Computed values

When Ta3Al2C(100) surface (P4132) (TaC termination above Al) is calculated with DFT (r2SCAN), the workfunction is 4.22 eV.
We ran hybrid DFT (HSE06) on a B vacancy in Sr6YAl(BO3)6 (R-3) (remark: further charges may be stable) and found that its (−/3−) charge transition level above the VBM is 3.20 eV and its (−/3−) charge transition level below the CBM is 3.62 eV.
When Ga2Sn (Fd-3m) is calculated with DFT (r2SCAN), the DOS(EF) is 0.45 per eV per atom.
We ran DFT (r2SCAN) on La2PdGe3 (Pmm2) and found that its imaginary dielectric function ε2 (interband only) at 0.5 eV is 35, its imaginary dielectric function ε2 (interband only) at 0.75 eV is 37, its imaginary dielectric function ε2 (interband only) at 1 eV is 23, its imaginary dielectric function ε2 (interband only) at 1.25 eV is 26, its imaginary dielectric function ε2 (interband only) at 1.5 eV is 24 and its imaginary dielectric function ε2 (interband only) at 2 eV is 19.
We ran r2SCAN with HSE06 band edges on a F substitutional on S in CuHg2BS4 (I-4) and found that its (+/−) charge transition level above the VBM is 0.83 eV and its (+/−) charge transition level below the CBM is 0.42 eV.
When a Ni substitutional on Ge in Na4GeO4 (P-1) (at the chemical potential limit most favorable to the defect) is calculated with r2SCAN with HSE06 band edges, the formation energy in the +2 charge state with the Fermi level at the valence band maximum is -0.63 eV, the formation energy in the +1 charge state with the Fermi level at the valence band maximum is -0.85 eV, the formation energy in the -1 charge state with the Fermi level at the valence band maximum is 2.97 eV and the formation energy in the -2 charge state with the Fermi level at the valence band maximum is 8.25 eV.
When TiVO4 (Pmc21) is calculated with DFT (LDA), the net spin moment is 0.17 μB per atom.
When HgZnS2 (Pna21) is calculated with DFT (r2SCAN), the Hg 5d orbital occupancy per atom is 10, the VBM-referenced center of mass of the occupied Hg 5d partial DOS is -6.32 eV, the Zn 3d orbital occupancy per atom is 10, the VBM-referenced center of mass of the occupied Zn 3d partial DOS is -6.25 eV, the S 3p orbital occupancy per atom is 5.1 and the VBM-referenced center of mass of the occupied S 3p partial DOS is -2.63 eV.
We ran DFT (r2SCAN) on V2CoIr5 (Pbam) and found that its DOS(EF) is 0.41 per eV per atom.
When the interface between NbGe2 and Si(111) is calculated with DFT (r2SCAN), the specific interfacial energy is 1.25 J/m^2.
We ran r2SCAN+U shifted to the HSE06 gap on olivine-type CoPO4 and found that its refractive index extrapolated to infinite wavelength is 2.01, its clamped-ion dielectric permittivity ε(∞) is 4.02, its refractive index at 589 nm is 2.16, its birefringence Δn at long wavelengths is 0.311, its birefringence Δn at 589 nm is 0.445 and its Abbe coefficient is 6.6.
We ran r2SCAN+SOC on Ta2PdSe6 (C2/m) (remark: The undoped crystal's own electrons and holes change the coefficient by 10 μV/K or more up to 10²⁰ per cm³ at 300 K, up to 10²⁰ at 600 K and up to 10²¹ at 900 K, and the second set's often at heavier doping and lower temperature too. Those values, of which some even have their sign reversed, hang on the overlap, and on giving electrons and holes the same relaxation time. r2SCAN can close a real gap) and found that its largest principal value of the undoped σ/τ tensor at 300 K is 130 ×10¹⁸ per Ω m s, its largest principal value of the undoped σ/τ tensor at 600 K is 130 ×10¹⁸ per Ω m s, its largest principal value of the undoped σ/τ tensor at 900 K is 140 ×10¹⁸ per Ω m s, its second-highest principal conductivity over scattering time at 300 K without doping is 16 ×10¹⁸ per Ω m s, its second-highest principal conductivity over scattering time at 600 K without doping is 16 ×10¹⁸ per Ω m s and its second-highest principal conductivity over scattering time at 900 K without doping is 15 ×10¹⁸ per Ω m s.